DFT results

Calculations on Ga3BP3Sb (space group P3m1) with PET-OMat-S (machine-learned potential) yield a volume of the unit cell of 161.6 Å³ and a number of formula units Z of 1.
With r2SCAN, we obtain for Fe4Co3Pd (space group #65) a volume of the unit cell (16 atoms) of 193.1 Å³ and a volume per atom of 12.07 Å³.
With r2SCAN-L, we obtain for alpha-Pt2Si a volume of the unit cell of 94.60 Å³, a number of atoms in the cell of 6 and a volume per atom of 15.77 Å³.
Calculations on Y(OH)F2·H2O (space group Pnma) with r2SCAN+rVV10 yield a volume of the unit cell of 283.5 Å³ and a number of formula units Z of 4.